Computed values

r2SCAN+U predicts that NiBaAtO6 (C2, monoclinic) has a vib. entropy (50 K) of 20.7 J/(mol K), a vib. entropy (100 K) of 60.3 J/(mol K), a vib. entropy (200 K) of 135.9 J/(mol K), a vib. entropy (298 K) of 198.9 J/(mol K), a vib. entropy (600 K) of 334.8 J/(mol K) and a vib. entropy (1000 K) of 444.6 J/(mol K).

DFT (r2SCAN) predicts that Y2VO8As (I-4m2, tetragonal) has a vib. entropy (50 K) of 11 J/(mol K), a vib. entropy (100 K) of 53 J/(mol K), a vib. entropy (200 K) of 148 J/(mol K), a vib. entropy (298 K) of 228 J/(mol K), a vib. entropy (600 K) of 402 J/(mol K) and a vib. entropy (1000 K) of 545 J/(mol K).